Within HSE06 hybrid DFT, fluorite-type SrCl₂ (Fm-3m) is found to have a unit cell volume of 344.0 Å³, a number of atoms in the cell of 12 and a volume per atom of 28.67 Å³.

Within MACE-MPA-0+D3(BJ) (machine-learned potential), GaMgLiO₃ (Imm2) is found to have a cell volume V of 106.8 Å³ and a number of atoms in the cell of 12.

Within r2SCAN meta-GGA, Co₅BaP₃ (Cmcm) is found to have a cell volume (Z = 4) of 491.4 Å³.

B2 GaCo (Pm-3m) was studied in CHGNet 0.3.0 (machine-learned potential), where its unit-cell volume (Z = 1) equals 23.94 Å³.

Cd₅PbTe₅S (R3) was studied in DFT (PBEsol), where its volume of the unit cell (hexagonal axes, Z = 3) equals 1209 Å³ and its volume per atom equals 33.58 Å³.

TiZr₂HfO₈ (I-4) was studied in DFT (PBEsol), where its unit-cell volume equals 260.1 Å³ and its number of formula units Z equals 2.

MoUO₄ (P2/c) was studied in r2SCAN+rVV10, where its conventional cell volume equals 155.4 Å³ and its number of atoms in the cell equals 12.

Within PBE+SOC, Ge-I is found to have a conventional cell volume of 197.2 Å³ and a number of atoms in the cell of 8.

Within PBE+D3, YbNaP₂S₆ (P-1) is found to have a unit cell volume (20 atoms) of 428.6 Å³ and a volume per atom of 21.43 Å³.

Within DFT (PBEsol), MgZnTe2 (R-3m) is found to have a cell volume V (hexagonal axes) of 292.0 Å³ and a number of formula units Z of 3.

LiInO2 (Pmm2) was studied in r2SCAN meta-GGA, where its unit cell volume (Z = 8) equals 347.5 Å³ and its volume per atom equals 10.86 Å³.

MnLiAsO (Pmma) was studied in MACE-MPA-0 (machine-learned potential), where its unit cell volume equals 130.3 Å³ and its number of atoms in the cell equals 8.

HfGeSe (P4/nmm) was studied in MACE-MPA-0 (machine-learned potential), where its cell volume V equals 113.2 Å³, its number of atoms in the cell equals 6 and its volume per atom equals 18.87 Å³.

Within DFT (PBE), LiKO₈I₂ (R-3m) is found to have a volume of the unit cell (hexagonal axes) of 622.2 Å³, a number of formula units Z of 3 and a volume per atom of 17.28 Å³.

AlGaZnS₄ (I-4) was studied in r2SCAN+rVV10, where its volume of the conventional unit cell (Z = 2) equals 287.7 Å³.

Within DFT (PBE), Pa2Au (R-3m) is found to have a volume of the unit cell (hexagonal axes) of 212.8 Å³ and a number of formula units Z of 3.